Computed values

orthorhombic CaPd5As2 (Immm) | r²SCAN | number of electrons in occupied 4d states per Pd atom 9.2 | mean energy of the filled palladium 4d states measured from the Fermi level -3.11 eV | number of electrons in occupied 4s states per As atom 1.6 | mean energy of the filled arsenic 4s states measured from the Fermi level -12.05 eV | number of electrons in occupied 4p states per As atom 3.7 | mean energy of the filled arsenic 4p states measured from the Fermi level -4.53 eV